First-principles data

Q: What does r2SCAN+rVV10 give for Cl8 Ru1 S3 in P-1, No. 2?
A: The 4d orbital population per Ru atom (occupied states) is 6.9, the occupied Ru 4d band center relative to the valence band maximum is -1.96 eV, the 3p orbital population per S atom (occupied states) is 3.6, the 3p orbital population per Cl atom (occupied states) is 5.2 and the occupied Cl 3p band center relative to the valence band maximum is -2.83 eV.

Q: What does r2SCAN give for the (311) surface plane of alpha-Ta (slab thickness = 3.5 Å)?
A: The avg. NN distance rNN is 2.633 Å, the separation of the film's two opposite outermost atomic planes is 2.425 Å and the shortest interatomic distance is 2.482 Å.

Task: estimate the r2SCAN+rVV10 result for indium bismuth antimonide (In2BiSb) in P2/m, No. 10.
Answer: ρ 6.70 g cm⁻³, energy of cohesion 2.71 eV per atom and N(EF) 0.029 per eV per atom

Q: What does SevenNet-0+D3(BJ) (machine-learned potential) give for hafnium zirconium bromide (HfZr3Br8) in R3m, No. 160 (constrained to the HfZr3Cl8 lattice)?
A: The min. optical phonon freq. at Γ (imag. as negative) is 57.65 cm⁻¹.